Computed values

Ni1 O6 Ru1 Sr2 in #225 by r2SCAN+U → interband ε2 (0.5 eV) 1.3, interband ε2 (0.75 eV) 0.72, interband ε2 (1 eV) 0.64, interband ε2 (1.25 eV) 0.81, interband ε2 (1.5 eV) 1.1, interband ε2 (2 eV) 4.1
Hf3 O8 Zr1 in #121, n-type conduction by HSE06 + spin-orbit coupling → highest power factor over relaxation time (300 K) 15 ×10¹⁰ W/(m K² s), highest power factor over relaxation time (600 K) 31 ×10¹⁰ W/(m K² s), highest power factor over relaxation time (900 K) 38 ×10¹⁰ W/(m K² s)
Sr6PdAu2 in Pnnm by DFT (r2SCAN) → states at the Fermi level per eV per atom of its element (Sr 4d) 0.35, states at the Fermi level per eV per atom of its element (Pd 4d) 0.029, states at the Fermi level per eV per atom of its element (Au 5d) 0.010
Ba1 Hf1 Se3(21-30) slab in #194 by r2SCAN+rVV10 (remark: perhaps lowered by a distortion) → surface energy 0.42 J/m2
Ag1 Au1 S1 in #11, holes by r2SCAN + spin-orbit coupling (remark: The undoped crystal's own electrons and holes change the coefficient by 10 μV/K or more up to 10¹⁸ per cm³ at 600 K and up to 10¹⁹ at 900 K, and the second set's often at heavier doping and lower temperature too. Those values, of which some even have their sign reversed, hang on the gap, and on giving electrons and holes the same relaxation time. r2SCAN usually makes a gap too narrow. HSE06 gives these bands a gap of 0.75 eV) → Seebeck coefficient at 600 K (doping 1e+18 per cm³) 236 μV/K, Seebeck coefficient at 600 K (doping 1e+19 per cm³) 336 μV/K, Seebeck coefficient at 600 K (doping 1e+20 per cm³) 170 μV/K, Seebeck coefficient at 600 K (doping 1e+21 per cm³) 64 μV/K
NaScGe2O6 in C2/c by DFT (r2SCAN) → computed least direct gap 4.54 eV
Ga1 Sc3 Se1 Te5 in #6 by rVV10 → lowest optical phonon at the zone centre (negative if imaginary) 16.00 cm⁻¹
Ni3NbO6 in P21/c by r2SCAN+U → largest atomic moment 1.67 μB, magnetisation 0.11 T, lead of parallel spins over the best other order -39 meV per magnetic atom
S1 Se1 Sr4 Te2 in #25 by PET-OMat-S (machine-learned potential) → elastic Debye temperature 237.0 K
BaMg4Sn2 in P42/mnm by DFT (r2SCAN) → mean interband ε2 from 800 to 2500 nm 29
CdGa2SnAs4 in I-42m by evGW0@r2SCAN → computed band gap 0.63 eV
Au2 Cs3 P2 Rb1 in #6 by hybrid DFT (HSE06) → computed least direct gap 1.38 eV, computed band gap with spin-orbit coupling 1.22 eV, computed least direct gap with spin-orbit coupling 1.32 eV